Computed values

Formula, Functional, Remark, Dielectric constant κ (static)
amorphous Al74Si19P7 oxide, r2SCAN meta-GGA, a learned potential made the glass, 6.929
non-crystalline Al2O3-TiO2-SiO2 (molar ratio 41.8:44:14.2), r2SCAN meta-GGA, a learned potential made the glass, 11.665
non-crystalline Al0.52Si0.48O1.18N0.37, r2SCAN meta-GGA, a learned potential made the glass, 7.730
non-crystalline Si0.63Mg0.21B0.16O0.56N0.77, r2SCAN meta-GGA, a learned potential made the glass, 8.053